DFT results

With r2SCAN, we obtain for TaNb2Mo4W4 intermetallic in C2/m an E_f of -0.09 eV per atom.

Calculations on Eu on Ba's site in Ba2ZnMoO6 in Fm-3m with r²SCAN with HSE06 band edges (remark: further charges may be stable) yield a zero-phonon line (ZPL) for hole capture at q = 0 of 2.13 eV, a Franck–Condon relaxation energy on hole trapping by the 0 charge state of 0.53 eV and an emission peak energy for radiative hole capture in charge state 0 of 1.59 eV.

Calculations on a neutral P vacancy (site 4 of 6) in In6AlP6Sb in R3m (42-atom cell, from the pure elements) with r²SCAN+D3(BJ)-ATM (remark: doubtful: it includes the strain energy of another functional's geometry) yield a formation energy of 3.21 eV.

Calculations on Ag2Se in P212121 with r²SCAN + SOC (remark: The undoped crystal's own electrons and holes change the coefficient by 10 μV/K or more up to 10²⁰ per cm³ at 300 K, up to 10²⁰ at 600 K and up to 10²¹ at 900 K, and the second set's often at heavier doping and lower temperature too. Those values, of which some even have their sign reversed, hang on the overlap, and on giving electrons and holes the same relaxation time. r2SCAN can close a real gap. HSE06 gives these bands no gap) yield an undoped Seebeck coefficient at 300 K of -28 μV K⁻¹, an undoped Seebeck coefficient at 600 K of -35 μV K⁻¹ and an undoped Seebeck coefficient at 900 K of -37 μV K⁻¹.

Calculations on Sc5Pt4Sn in P4/mmm with PET-OMat-S (machine-learned potential) yield an E_f of -1.08 eV per atom.

Calculations on LiCaBr3 (lithium calcium bromide) in P2_1/m with r²SCAN+rVV10 shifted to the HSE06 gap yield a static refractive index n(0) of 1.74, an electronic contribution to the dielectric constant of 3.02, a refractive index at a wavelength of 589 nm of 1.77, a long-wavelength birefringence of 0.020, a refractive-index anisotropy at 589 nm of 0.022 and an Abbe value of 37.

Calculations on V5MnRu2 in I4/mmm with r2SCAN yield an interband ε_2 at 3 eV of 31 and an interband ε_2 at 5 eV of 12.

Calculations on HfMoSi (hafnium molybdenum silicide) in Ima2 with LDA yield a N(E) within ~0.2 eV of E_F of 0.576 states/eV per atom.

With DD-RSH-CAM, we obtain for a H_i center in TaON (tantalum oxide nitride) in C2/m a (1-/1+) CTL above the VBM of 3.55 eV and a (1-/1+) CTL below the CBM of 0.32 eV.

Calculations on GeV3OS4 in P-1 with r²SCAN+rVV10 yield a ρ_calc of 4.15 g/cc, a formation energy ΔE_cp relative to the most competing phases of 84 meV atom⁻¹, a cohesive energy (E_coh) of 5.06 eV per atom and a N(E_F) of 0.13 per eV per atom.

Calculations on Ba24Bi15VO64 (barium bismuth vanadium oxide) in R3m with r2SCAN yield a ρ_calc of 6.51 g/cc, a formation energy ΔE_cp relative to the most competing phases of 95 meV atom⁻¹ and a cohesive energy (E_coh) of 4.58 eV per atom.

Calculations on chalcopyrite CaGeN2 with HSE06 yield a calculated energy gap of 4.03 eV.

With r2SCAN, we obtain for Hf3Ta3Ir10 intermetallic in P2/m an E_f of -0.79 eV per atom.

With PET-OMat-S (machine-learned potential), we obtain for Al3NP2 in P3m1 a lowest q = 0 optical phonon frequency ν_opt (minus sign if imaginary) of 90.01 1/cm.

Calculations on CuSbTe2 (copper antimony ditelluride) in Cmmm with PBEsol yield an E_f of 0.06 eV per atom.

With PBEsol, we obtain for CuV2Si2 (copper vanadium silicide) in P4/mbm an E_f of -0.33 eV per atom.

With r²SCAN+U, we obtain for Ba2Ni3F10 (barium nickel fluoride) in C2/m an AFM–PM transition temperature T_N of 42 K, a MFA critical temperature T_c of 104 K, a Weiss constant θ of -76 K, a magnon bandwidth of 34 meV, a maximum spin wave speed c_max of 5.2 km s⁻¹ and a minimum spin-wave velocity of 3.3 km s⁻¹.

With r2SCAN, we obtain for ordered Ga0.2Al0.8 in I4/mmm an average Bader volume per Ga atom of 19.1 Å^3 and an average Bader volume per Al atom of 15.4 Å^3.

Calculations on n-type carriers in cubic perovskite rubidium lead trifluoride with r²SCAN + SOC yield a thermopower at 300 K for a doping level of 1e+18 cm⁻³ of -382 μV K⁻¹, a thermopower at 300 K for a doping level of 1e+19 cm⁻³ of -194 μV K⁻¹ and a thermopower at 300 K for a doping level of 1e+20 cm⁻³ of -61 μV K⁻¹.

Calculations on Zr3Co8Cu in R3m with r2SCAN yield a K_0 of 164 GPa.

Calculations on TaNb5Mo4 in P4/mmm with r2SCAN yield a volume-normalised absorption cross-section of a small spherical particle in water over 400–700 nm of 12 μm²/μm³ and a volume-normalised absorption cross-section of a small spherical particle in water over 700–1350 nm of 4.0 μm²/μm³.

With r2SCAN, we obtain for Mg14ZnIn in P4/mmm (remark: metallic, and in good metals electrons carry most of the heat) an electronic thermal conductivity LσT at 300 K (Wiedemann–Franz) of 120 W m-1 K-1, a ratio of bulk to shear moduli (K/G) of 2.11, a longitudinal sound velocity of 5.26 km s⁻¹, a transverse acoustic velocity of 2.83 km s⁻¹, an average elastic wave velocity v_m of 3.16 km s⁻¹, a θ_Debye of 337 K and a κ_ph,min of 0.78 W m-1 K-1.

With r2SCAN, we obtain for TiCoSi in F-43m an E_f of -0.54 eV per atom.

With r²SCAN + SOC, we obtain for electrons in Cu2CrS4 in I-42m (remark: The undoped crystal's own electrons and holes change the coefficient by 10 μV/K or more up to 10²⁰ per cm³ at 600 K and up to 10²⁰ at 900 K, and the second set's often at heavier doping and lower temperature too. Those values, of which some even have their sign reversed, hang on the gap, and on giving electrons and holes the same relaxation time. r2SCAN usually makes a gap too narrow. HSE06 gives these bands a gap of 1.15 eV) a highest power factor normalised by the relaxation time at 300 K of 13 ×10¹⁰ W/(m K² s), a highest power factor normalised by the relaxation time at 600 K of 30 ×10¹⁰ W/(m K² s) and a highest power factor normalised by the relaxation time at 900 K of 34 ×10¹⁰ W/(m K² s).

Calculations on Cu2MnO4 (copper manganese oxide) in I4_1/amd with r²SCAN+U yield an E_hull of 244 meV atom⁻¹ and a ρ_calc of 5.15 g/cc.

Calculations on LiSc2MgHg4 intermetallic in R-3m with r2SCAN yield a bare plasma frequency ω_pl of 5.03 eV, an rms Fermi velocity ⟨v_F²⟩^(1/2) of 7.35 ×10⁵ m/s, a ρλ of 14.9 ×10⁻¹⁶ Ω m², a minimum unscreened plasma frequency of 4.95 eV, a max. plasma freq. of 5.07 eV and a ρ × λ (best axis) of 14.6 ×10⁻¹⁶ Ω m².

With r2SCAN, we obtain for zinc-blende ZnSe in F-43m an rms atomic displacement of zinc per Cartesian direction at 298 K of 0.111 Å and an rms atomic displacement of selenium per Cartesian direction at 298 K of 0.095 Å.

Calculations on CaCo3O(PO4)3 in P21/m with r²SCAN+U yield a calculated energy gap of 1.09 eV.

With r2SCAN, we obtain for YCuZnAs2 (yttrium copper zinc arsenide) in P3m1 (at T = 300 K) a force from third-order IFCs as % of that from second-order IFCs at classical thermal displacements of 22, a four-phonon percentage of the total scattering rate of heat-carrying phonons of 19 and a percentage of lattice thermal conductivity from wave-like tunnelling of 5.

With r²SCAN + SOC, we obtain for VFePt6 in P4/mmm a MAE/V of 4.38 MJ/m³, a magnetocrystalline energy of 1.6 meV per magnetic atom, a magnetic hardness parameter √(K/(μ₀M_s²)) of 3.83, a theoretical maximum energy product of 75 kJ/m³ and a spin magnetization μ₀M of 0.61 T.

With r2SCAN, we obtain for CuGaCr4Te8 (copper gallium chromium telluride) in F-43m an E_f of -0.43 eV per atom.

With r²SCAN with HSE06 band edges, we obtain for C on O's site in Pr2(HPO3)3·H2O in P21/c (site 4e at 0.34 0.12 0.8) a zero-phonon line (ZPL) for hole capture at q = -2 of 4.14 eV, a Franck–Condon relaxation energy on hole trapping by the -2 charge state of 1.82 eV, a mean phonon energy of the q → q + 1 hole-capture transition with q = -2 of 62 meV, a classical NMP hole-capture barrier (initial charge state -2) of 0.74 eV, an emission peak energy for radiative hole capture in charge state -2 of 2.32 eV and a 300 K emission peak width (FWHM) for capture of a VBM hole by the -2 charge state of 0.87 eV.